Simulation summary

compound; space group; method; bulk modulus [GPa]
Sb2TeS5; Cmcm; r²SCAN+rVV10; 21
Ba(BF4)(PF6); P-62m; DFT-r2SCAN; 39